Rb2NaCe3S6 (C2/m, no. 12) / PBEsol / average distance from Rb to its 6 nearest neighbors: 3.243 angstrom / average distance from Na to its 6 nearest neighbors: 3.183 angstrom